Simulation summary

At the AM05 level, IrAsSe [No. 198] shows a median energy of optical excitations of 3.739 eV.
According to DFT-PBEsol, PdGeS [No. 29] (biaxially strained by +0.75% in the (010) plane) has a median energy of optical excitations of 2.145 eV, an elastic strain energy of 1.494 meV atom⁻¹ and a mean biaxial stress (tension positive) of 2.003 GPa.
According to DFT (r2SCAN), Li3LaAs2 [No. 164] has a median energy of optical excitations of 3.565 eV.
At the DFT-PBEsol level, V2WO8 [P1] shows a median energy of optical excitations of 4.833 eV.
At the evGW0@r2SCAN level, Ag4SiGeS6 [No. 8] shows a median energy of optical excitations of 6.689 eV.
According to HLE16, CsSrBi [No. 129] (at 2 GPa) has a median energy of optical excitations of 3.880 eV.
According to DFT-PBEsol, SrGa2P2 [P63/mmc] (on the lattice of SrAl2P2) has a median energy of optical excitations of 3.381 eV.
At the DFT-PBEsol level, LaYbH2O4 [No. 6] (biaxially strained by -0.8% in the (100) plane) (remark: 4f levels left out) shows a median energy of optical excitations of 9.507 eV, an elastic strain energy of 0.955 meV atom⁻¹ and a mean biaxial stress (tension positive) of -1.477 GPa.